With PET-OMat-S (machine-learned potential), we obtain for Si5C3 (#215) a lowest q = 0 optical phonon frequency ν_opt (minus sign if imaginary) of 260.9 cm^-1.